Calculated properties

Within r2SCAN meta-GGA, ScNi2P2 [#129] is found to have an energy above hull (E_hull) of 80 meV per atom, a cohesion energy of 4.96 eV per atom, a Fermi-level density of states of 0.34 per eV per atom, a band value of the electronic specific heat coefficient of 3.95 mJ/(mol K²) and a mass per unit volume of 5.63 g/cm^3. ZrCu2Zn [#216] was studied in r2SCAN meta-GGA, where its energy above hull (E_hull) equals 80 meV per atom, its cohesion energy equals 3.91 eV per atom, its Fermi-level density of states equals 0.34 per eV per atom, its band value of the electronic specific heat coefficient equals 3.24 mJ/(mol K²) and its mass per unit volume equals 8.05 g/cm^3. Within r2SCAN meta-GGA, Pb2PaZrO8 [#65] is found to have an energy above hull (E_hull) of 102 meV per atom, a cohesion energy of 5.81 eV per atom, a Fermi-level density of states of 0.17 per eV per atom, a band value of the electronic specific heat coefficient of 4.9 mJ/(mol K²), a mass per unit volume of 8.15 g/cm^3 and an E_form (SOC) of -2.401 eV per atom. Within r2SCAN meta-GGA, Ti3Nb2C4 [#12] is found to have an energy above hull (E_hull) of 4 meV per atom, a cohesion energy of 7.24 eV per atom, a Fermi-level density of states of 0.31 per eV per atom, a band value of the electronic specific heat coefficient of 6.57 mJ/(mol K²) and a mass per unit volume of 5.98 g/cm^3. Yb4Mg4Fe3H22 [#215] was studied in r2SCAN meta-GGA, where its energy above hull (E_hull) equals 0.0 meV per atom, its cohesion energy equals 2.91 eV per atom, its Fermi-level density of states equals 0.16 per eV per atom, its band value of the electronic specific heat coefficient equals 12.5 mJ/(mol K²), its mass per unit volume equals 5.73 g/cm^3 and its E_form (SOC) equals -0.475 eV per atom. Within r2SCAN meta-GGA, YRh2Ge [#139] is found to have an energy above hull (E_hull) of 197 meV per atom, a cohesion energy of 5.45 eV per atom, a Fermi-level density of states of 0.27 per eV per atom, a band value of the electronic specific heat coefficient of 2.52 mJ/(mol K²) and a mass per unit volume of 9.23 g/cm^3. As measured, unstrained CoB (Pnma) has a Sommerfeld coefficient of 0.66 mJ/(mol K²). Within PBEsol+DMFT, CoB [#62] ([100]–[010] shear strain: +4.5%) is found to have an electronic specific heat coefficient of 0.608 mJ/(mol K²). Within r2SCAN meta-GGA, Pt4Cu3Sn [#139] is found to have an energy above hull (E_hull) of 0.0 meV per atom, a cohesion energy of 5.01 eV per atom, a Fermi-level density of states of 0.34 per eV per atom, a band value of the electronic specific heat coefficient of 6.48 mJ/(mol K²), a mass per unit volume of 15.7 g/cm^3 and an E_form (SOC) of -0.275 eV per atom. Within PBEsol+DMFT, RuSi [#129] (at the lattice parameters of PtSi) is found to have an electronic specific heat coefficient of 8.262 mJ/(mol K²). Within r2SCAN meta-GGA, Ca2Pd5Cu2Ge [#127] is found to have an energy above hull (E_hull) of 67 meV per atom, a cohesion energy of 4.15 eV per atom, a Fermi-level density of states of 0.34 per eV per atom, a band value of the electronic specific heat coefficient of 8.0 mJ/(mol K²) and a mass per unit volume of 8.12 g/cm^3. Within PBEsol+DMFT, the (11-20) surface of PdNi2InSb [P3m1] (4.2 Å film) is found to have an electronic specific heat coefficient of 14.865 mJ/(mol K²). Within r2SCAN meta-GGA, NiAl4 [#15] is found to have an energy above hull (E_hull) of 94 meV per atom, a cohesion energy of 4.04 eV per atom, a Fermi-level density of states of 0.32 per eV per atom, a band value of the electronic specific heat coefficient of 3.80 mJ/(mol K²) and a mass per unit volume of 3.72 g/cm^3. V3PdAu [#107] was studied in r2SCAN meta-GGA, where its energy above hull (E_hull) equals 0.0 meV per atom, its cohesion energy equals 4.49 eV per atom, its Fermi-level density of states equals 0.77 per eV per atom, its band value of the electronic specific heat coefficient equals 9.10 mJ/(mol K²), its mass per unit volume equals 10.38 g/cm^3 and its E_form (SOC) equals -0.194 eV per atom. LaAuIn5 [#123] was studied in r2SCAN meta-GGA, where its energy above hull (E_hull) equals 28 meV per atom, its cohesion energy equals 3.21 eV per atom, its Fermi-level density of states equals 0.40 per eV per atom, its band value of the electronic specific heat coefficient equals 6.58 mJ/(mol K²), its mass per unit volume equals 8.43 g/cm^3 and its E_form (SOC) equals -0.457 eV per atom. amorphous 88TiO2–12SrO (mol%) was studied in r2SCAN+rVV10 (remark: a learned potential made the glass), where its vibrational entropy (300 K) equals 2.15 k_B per atom and its zero-point energy (ZPE) equals 72.7 meV per atom. full-Heusler ZrCo2Ga [Fm-3m] (+2% biaxial strain in the (001) plane) was studied in PBEsol+DMFT, where its electronic specific heat coefficient equals 19.232 mJ/(mol K²).